First-principles data

Q: What does r²SCAN with spin–orbit coupling give for n-type conduction in brookite TiO2 [Pbca, #61]?
A: The maximum power factor divided by relaxation time at 300 K is 8.1 ×10¹⁰ W/(m K² s), the maximum power factor divided by relaxation time at 600 K is 18 ×10¹⁰ W/(m K² s) and the maximum power factor divided by relaxation time at 900 K is 24 ×10¹⁰ W/(m K² s).

Q: What does HSE06 with spin–orbit coupling give for hole transport in Ca2Sb2O7 [Fd-3m, #227]?
A: The maximum power factor divided by relaxation time at 300 K is 21 ×10¹⁰ W/(m K² s), the maximum power factor divided by relaxation time at 600 K is 30 ×10¹⁰ W/(m K² s) and the maximum power factor divided by relaxation time at 900 K is 30 ×10¹⁰ W/(m K² s).

Task: estimate the HSE06 with spin–orbit coupling result for n-type conduction in chalcopyrite ZnGeAs2.
Answer: maximum power factor divided by relaxation time at 300 K 11 ×10¹⁰ W/(m K² s), maximum power factor divided by relaxation time at 600 K 40 ×10¹⁰ W/(m K² s) and maximum power factor divided by relaxation time at 900 K 78 ×10¹⁰ W/(m K² s)

Task: estimate the r²SCAN with spin–orbit coupling result for n-type conduction in K3BaCu7S6 [C2/m, #12] (remark: The undoped crystal's own electrons and holes change the coefficient by 10 μV/K or more up to 10¹⁹ per cm³ at 600 K and up to 10²⁰ at 900 K, and the second set's often at heavier doping and lower temperature too. Those values hang on the gap, and on giving electrons and holes the same relaxation time. r2SCAN usually makes a gap too narrow. HSE06 gives these bands a gap of 1.12 eV).
Answer: maximum power factor divided by relaxation time at 300 K 6.8 ×10¹⁰ W/(m K² s), maximum power factor divided by relaxation time at 600 K 13 ×10¹⁰ W/(m K² s) and maximum power factor divided by relaxation time at 900 K 17 ×10¹⁰ W/(m K² s)

Task: estimate the HSE06 with spin–orbit coupling result for hole transport in Y2MgGe2 [P4/mbm, #127].
Answer: maximum power factor divided by relaxation time at 300 K 0.026 ×10¹⁰ W/(m K² s), maximum power factor divided by relaxation time at 600 K 0.14 ×10¹⁰ W/(m K² s) and maximum power factor divided by relaxation time at 900 K 0.44 ×10¹⁰ W/(m K² s)

Q: What does HSE06 with spin–orbit coupling give for n-type conduction in Bi4As2S3 [P-3m1, #164]?
A: The maximum power factor divided by relaxation time at 300 K is 2.9 ×10¹⁰ W/(m K² s), the maximum power factor divided by relaxation time at 600 K is 6.0 ×10¹⁰ W/(m K² s) and the maximum power factor divided by relaxation time at 900 K is 17 ×10¹⁰ W/(m K² s).

Q: What does HSE06 with spin–orbit coupling give for hole transport in MoSi2-type OsAl2?
A: The maximum power factor divided by relaxation time at 300 K is 16 ×10¹⁰ W/(m K² s), the maximum power factor divided by relaxation time at 600 K is 52 ×10¹⁰ W/(m K² s) and the maximum power factor divided by relaxation time at 900 K is 95 ×10¹⁰ W/(m K² s).

Task: estimate the HSE06 with spin–orbit coupling result for holes in NaSr2IO6 [P21/c] (remark: The holes are so heavy that they may hop rather than move in bands, which the calculation assumes).
Answer: maximum power factor divided by relaxation time at 600 K 9.9 ×10¹⁰ W/(m K² s) and maximum power factor divided by relaxation time at 900 K 9.9 ×10¹⁰ W/(m K² s)

Q: What does HSE06 with spin–orbit coupling give for holes in RbBa4Sb3O [I4/mcm]?
A: The maximum power factor divided by relaxation time at 300 K is 9.2 ×10¹⁰ W/(m K² s), the maximum power factor divided by relaxation time at 600 K is 16 ×10¹⁰ W/(m K² s) and the maximum power factor divided by relaxation time at 900 K is 17 ×10¹⁰ W/(m K² s).

Task: estimate the HSE06 with spin–orbit coupling result for n-type conduction in Sr4Ta2O9 [P6_3/m, #176].
Answer: maximum power factor divided by relaxation time at 300 K 3.2 ×10¹⁰ W/(m K² s), maximum power factor divided by relaxation time at 600 K 6.4 ×10¹⁰ W/(m K² s) and maximum power factor divided by relaxation time at 900 K 8.5 ×10¹⁰ W/(m K² s)

Q: What does HSE06 give for hole transport in TlNdS2 [R-3m, #166]?
A: The maximum power factor per unit relaxation time (PF/τ) for Seebeck magnitudes ≥ 100 μV/K at 900 K is 13 ×10¹⁰ W/(m K² s).

Q: What does r²SCAN with spin–orbit coupling give for n-type conduction in CdBeS2 [Pmc2_1, #26]?
A: The maximum power factor per unit relaxation time (PF/τ) for Seebeck magnitudes ≥ 100 μV/K at 900 K is 9.9 ×10¹⁰ W/(m K² s).

Q: What does HSE06 with spin–orbit coupling give for holes in CsAuTe [Pmma]?
A: The maximum power factor divided by relaxation time at 300 K is 4.5 ×10¹⁰ W/(m K² s), the maximum power factor divided by relaxation time at 600 K is 11 ×10¹⁰ W/(m K² s) and the maximum power factor divided by relaxation time at 900 K is 17 ×10¹⁰ W/(m K² s).

Task: estimate the r²SCAN with spin–orbit coupling result for holes in Ba3Si4P6 [P21/m] (remark: The undoped crystal's own electrons and holes change the coefficient by 10 μV/K or more up to 10¹⁹ per cm³ at 900 K, and the second set's often at heavier doping and lower temperature too. Those values hang on the gap, and on giving electrons and holes the same relaxation time. r2SCAN usually makes a gap too narrow. HSE06 gives these bands a gap of 1.08 eV).
Answer: maximum power factor divided by relaxation time at 300 K 4.0 ×10¹⁰ W/(m K² s), maximum power factor divided by relaxation time at 600 K 12 ×10¹⁰ W/(m K² s) and maximum power factor divided by relaxation time at 900 K 19 ×10¹⁰ W/(m K² s)

Q: What does HSE06 with spin–orbit coupling give for n-type conduction in Cu2ZnSiSe2S2 [C2, #5]?
A: The maximum power factor per unit relaxation time (PF/τ) for Seebeck magnitudes ≥ 100 μV/K at 300 K is 1.8 ×10¹⁰ W/(m K² s) and the maximum power factor per unit relaxation time (PF/τ) for Seebeck magnitudes ≥ 100 μV/K at 600 K is 5.8 ×10¹⁰ W/(m K² s).

Task: estimate the r²SCAN with spin–orbit coupling result for hole transport in Ba2ZnO3 [C2/c, #15] (remark: The holes are so heavy that they may hop rather than move in bands, which the calculation assumes).
Answer: maximum power factor divided by relaxation time at 300 K 12 ×10¹⁰ W/(m K² s), maximum power factor divided by relaxation time at 600 K 15 ×10¹⁰ W/(m K² s) and maximum power factor divided by relaxation time at 900 K 15 ×10¹⁰ W/(m K² s)